Simulation summary

crystal, space group, observed, functional, remark, result
Al2WO6, P4_2/mnm, -, DFT-r2SCAN, -, "a-axis lattice thermal conductivity at 300 K (r2SCAN, phonon BTE) 14.56 W/m-K; κ_lat,b (300 K, BTE, r2SCAN) 14.56 W/m-K; lattice thermal conductivity along [001] at 300 K obtained by solving the BTE with r2SCAN force constants 12.29 W/m-K; thermal-conductivity-weighted median phonon mean free path at 300 K from r2SCAN BTE calculations 61.9 nm; mean κ_lat at 300 K with no phonon–isotope scattering (r2SCAN phonon BTE) 13.90 W/m-K; four-phonon (4ph) share of scattering among the phonons responsible for heat transport at 300 K from the Peierls–Boltzmann equation in r2SCAN 3.6 %"
GeSeS, P2_1/c, -, r²SCAN+D4, -, "a-axis lattice thermal conductivity at 300 K (r2SCAN, phonon BTE) 0.97 W/m-K; κ_lat,b (300 K, BTE, r2SCAN) 2.24 W/m-K; lattice thermal conductivity along [001] at 300 K obtained by solving the BTE with r2SCAN force constants 3.94 W/m-K; four-phonon (4ph) share of scattering among the phonons responsible for heat transport at 300 K from the Peierls–Boltzmann equation in r2SCAN 12.0 %; thermal-conductivity-weighted median phonon mean free path at 300 K from r2SCAN BTE calculations 27.0 nm; mean κ_lat at 300 K with no phonon–isotope scattering (r2SCAN phonon BTE) 2.44 W/m-K"
Cu3PS4, Pmn2_1, -, DFT-r2SCAN, -, "a-axis lattice thermal conductivity at 300 K (r2SCAN, phonon BTE) 4.36 W/m-K; κ_lat,b (300 K, BTE, r2SCAN) 4.22 W/m-K; lattice thermal conductivity along [001] at 300 K obtained by solving the BTE with r2SCAN force constants 6.00 W/m-K; thermal-conductivity-weighted median phonon mean free path at 300 K from r2SCAN BTE calculations 150.0 nm; mean κ_lat at 300 K with no phonon–isotope scattering (r2SCAN phonon BTE) 4.88 W/m-K; four-phonon (4ph) share of scattering among the phonons responsible for heat transport at 300 K from the Peierls–Boltzmann equation in r2SCAN 12.2 %"
Zn4Ta2O9, P-3c1, -, DFT-r2SCAN, -, "a-axis lattice thermal conductivity at 300 K (r2SCAN, phonon BTE) 2.83 W/m-K; κ_lat,b (300 K, BTE, r2SCAN) 2.83 W/m-K; lattice thermal conductivity along [001] at 300 K obtained by solving the BTE with r2SCAN force constants 3.10 W/m-K; thermal-conductivity-weighted median phonon mean free path at 300 K from r2SCAN BTE calculations 21.8 nm; mean κ_lat at 300 K with no phonon–isotope scattering (r2SCAN phonon BTE) 2.96 W/m-K; four-phonon (4ph) share of scattering among the phonons responsible for heat transport at 300 K from the Peierls–Boltzmann equation in r2SCAN 15.9 %"
Ni3In7, Im-3m, -, DFT-r2SCAN, "without scattering by electrons; metallic, and in good metals electrons carry most of the heat; the lattice part leaves out scattering by electrons, so may be too high", "a-axis lattice thermal conductivity at 300 K (r2SCAN, phonon BTE) 1.75 W/m-K; κ_lat,b (300 K, BTE, r2SCAN) 1.75 W/m-K; lattice thermal conductivity along [001] at 300 K obtained by solving the BTE with r2SCAN force constants 1.75 W/m-K; mean κ_lat at 300 K with no phonon–isotope scattering (r2SCAN phonon BTE) 1.76 W/m-K; largest eigenvalue of κ_lat (r2SCAN, phonon BTE, T = 300 K) 1.75 W/m-K"
BaCaMgSb2, Cmc2_1, -, r²SCAN+rVV10, -, "a-axis lattice thermal conductivity at 300 K (r2SCAN, phonon BTE) 2.80 W/m-K; κ_lat,b (300 K, BTE, r2SCAN) 2.02 W/m-K; lattice thermal conductivity along [001] at 300 K obtained by solving the BTE with r2SCAN force constants 1.67 W/m-K; thermal-conductivity-weighted median phonon mean free path at 300 K from r2SCAN BTE calculations 28.0 nm; mean κ_lat at 300 K with no phonon–isotope scattering (r2SCAN phonon BTE) 2.19 W/m-K; four-phonon (4ph) share of scattering among the phonons responsible for heat transport at 300 K from the Peierls–Boltzmann equation in r2SCAN 9.4 %"
CdSb2, Pna2_1, -, r²SCAN+rVV10, -, "a-axis lattice thermal conductivity at 300 K (r2SCAN, phonon BTE) 2.79 W/m-K; κ_lat,b (300 K, BTE, r2SCAN) 2.91 W/m-K; lattice thermal conductivity along [001] at 300 K obtained by solving the BTE with r2SCAN force constants 3.19 W/m-K; thermal-conductivity-weighted median phonon mean free path at 300 K from r2SCAN BTE calculations 137.2 nm; mean κ_lat at 300 K with no phonon–isotope scattering (r2SCAN phonon BTE) 2.98 W/m-K; four-phonon (4ph) share of scattering among the phonons responsible for heat transport at 300 K from the Peierls–Boltzmann equation in r2SCAN 15.2 %"
ScVO2(SeO3)2, P2_1/c, -, DFT-r2SCAN, -, "a-axis lattice thermal conductivity at 300 K (r2SCAN, phonon BTE) 1.70 W/m-K; κ_lat,b (300 K, BTE, r2SCAN) 1.30 W/m-K; lattice thermal conductivity along [001] at 300 K obtained by solving the BTE with r2SCAN force constants 1.32 W/m-K; thermal-conductivity-weighted median phonon mean free path at 300 K from r2SCAN BTE calculations 15.7 nm; mean κ_lat at 300 K with no phonon–isotope scattering (r2SCAN phonon BTE) 1.45 W/m-K; four-phonon (4ph) share of scattering among the phonons responsible for heat transport at 300 K from the Peierls–Boltzmann equation in r2SCAN 24.1 %"
NaCaI3, R-3, -, DFT-r2SCAN, -, "a-axis lattice thermal conductivity at 300 K (r2SCAN, phonon BTE) 0.58 W/m-K; κ_lat,b (300 K, BTE, r2SCAN) 0.58 W/m-K; lattice thermal conductivity along [001] at 300 K obtained by solving the BTE with r2SCAN force constants 0.53 W/m-K; thermal-conductivity-weighted median phonon mean free path at 300 K from r2SCAN BTE calculations 15.0 nm; mean κ_lat at 300 K with no phonon–isotope scattering (r2SCAN phonon BTE) 0.57 W/m-K; four-phonon (4ph) share of scattering among the phonons responsible for heat transport at 300 K from the Peierls–Boltzmann equation in r2SCAN 19.0 %"
CuAu-ordered AgInSe2, -, "AgInSe2 (chalcopyrite, I-42d): thermal conductivity = 3 W/(m K) (300 K)", DFT-r2SCAN, -, "a-axis lattice thermal conductivity at 300 K (r2SCAN, phonon BTE) 1.32 W/m-K; κ_lat,b (300 K, BTE, r2SCAN) 1.32 W/m-K; lattice thermal conductivity along [001] at 300 K obtained by solving the BTE with r2SCAN force constants 0.88 W/m-K; thermal-conductivity-weighted median phonon mean free path at 300 K from r2SCAN BTE calculations 8.0 nm; mean κ_lat at 300 K with no phonon–isotope scattering (r2SCAN phonon BTE) 1.18 W/m-K; four-phonon (4ph) share of scattering among the phonons responsible for heat transport at 300 K from the Peierls–Boltzmann equation in r2SCAN 41.2 %"
carlfriesite (CaTe3O8), -, -, DFT-r2SCAN, -, "a-axis lattice thermal conductivity at 300 K (r2SCAN, phonon BTE) 3.75 W/m-K; κ_lat,b (300 K, BTE, r2SCAN) 2.67 W/m-K; lattice thermal conductivity along [001] at 300 K obtained by solving the BTE with r2SCAN force constants 5.40 W/m-K; thermal-conductivity-weighted median phonon mean free path at 300 K from r2SCAN BTE calculations 31.9 nm; mean κ_lat at 300 K with no phonon–isotope scattering (r2SCAN phonon BTE) 4.11 W/m-K; four-phonon (4ph) share of scattering among the phonons responsible for heat transport at 300 K from the Peierls–Boltzmann equation in r2SCAN 4.7 %"
Hg2ZnSe2S, Cmc2_1, -, r²SCAN+rVV10, -, "a-axis lattice thermal conductivity at 300 K (r2SCAN, phonon BTE) 0.40 W/m-K; κ_lat,b (300 K, BTE, r2SCAN) 0.42 W/m-K; lattice thermal conductivity along [001] at 300 K obtained by solving the BTE with r2SCAN force constants 0.59 W/m-K; thermal-conductivity-weighted median phonon mean free path at 300 K from r2SCAN BTE calculations 5.8 nm; mean κ_lat at 300 K with no phonon–isotope scattering (r2SCAN phonon BTE) 0.47 W/m-K; four-phonon (4ph) share of scattering among the phonons responsible for heat transport at 300 K from the Peierls–Boltzmann equation in r2SCAN 40.7 %"